LiCaN (space group #62) | r2SCAN | ratio of the lattice thermal conductivity in r2SCAN at 300 K in the best direction to that in the worst 1.7 | lattice thermal conductivity in r2SCAN at 300 K in the worst direction 6.90 W/(m K) | mean width of the phonons, as a share of their frequency, in r2SCAN at 300 K 2.0 % | lattice thermal conductivity in its best direction at 300 K by the Boltzmann equation in r2SCAN 11.90 W/(m K) | free path beyond which half of the heat is carried at 300 K by the Boltzmann equation in r2SCAN 24.3 nm | mean lattice thermal conductivity with one isotope of each element at 300 K by the Boltzmann equation in r2SCAN 9.17 W/(m K)